rhombohedral Br3 Cs2 F3 In2 (space group #160) / PET-OMat-S (machine-learned potential) / unit cell volume (hexagonal axes, Z = 3) 909.9 Å³ / volume per atom 30.33 Å³
rhombohedral Be2 Mg2 Se3 Te1 (space group #160) / r2SCAN meta-GGA / unit cell volume (hexagonal axes, 24 atoms) 555.8 Å³
monoclinic Fe2 Ni1 Se4 (space group #12) / DFT (PBEsol) / unit cell volume 217.0 Å³ / number of atoms in the cell 14
orthorhombic B6 Ta4 V1 (space group #65) / SOGGA11 / unit cell volume (Z = 2) 235.7 Å³
orthorhombic Ba3 O8 Sn2 Sr1 (space group #38) / SevenNet-0 (machine-learned potential) / unit cell volume (28 atoms) 467.7 Å³ / volume per atom 16.70 Å³
rock-salt strontium sulfide (space group #225) / BEEF-vdW / unit cell volume (8 atoms) 225.8 Å³
triclinic Al1 Cu2 In1 S3 Se1 (space group #1) / vdW-DF-cx / unit cell volume 166.5 Å³ / number of atoms in the cell 8
monoclinic Co1 Ni2 O6 Rb1 (space group #12) / r2SCAN+U / unit cell volume 270.0 Å³ / number of atoms in the cell 20 / volume per atom 13.50 Å³